DFT results

Pb3SnTe4 (space group P4/mmm)
functional: HSE06 with spin–orbit coupling
intrinsic thermopower at 300 K: -40 uV/K
intrinsic thermopower at 600 K: -32 uV/K
intrinsic thermopower at 900 K: -21 uV/K